Calculated properties

Compound	Space group	Theory	Result
Th3AlSi3H2	P-62m	r²SCAN	unit cell volume 182.9 Å³; number of atoms in the cell 9; volume per atom 20.32 Å³
Au4TeO5	I4mm, tetragonal	GGA-PBEsol	unit cell volume 302.8 Å³; number of atoms in the cell 20
RbCu2ICl2	P2_1/m, monoclinic	r2SCAN+rVV10	unit cell volume (Z = 2) 308.6 Å³
Mo6AlSn	Pm-3, cubic	PET-OMAD-S (machine-learned potential)	unit cell volume (8 atoms) 124.6 Å³